{"formula": "BaCl5LiRb2", "sg": "Cmc21", "xc": "r2SCAN+rVV10", "conduction-band effective mass [m_e]": 0.50}